crystal & symmetry & case & theory & E$_{form}$ (mid-gap Fermi level, growth conditions favoring the defect) [eV] & formation energy of the interstitial with the Fermi level at midgap, referenced to the pure element [eV] \\
\hline
HgCuAgSiSe$_4$ & I$\bar{4}$ & Cl interstitial defect & the study of a defect (r2SCAN, against HSE06's band edges) & 2.19 & 0.54 \\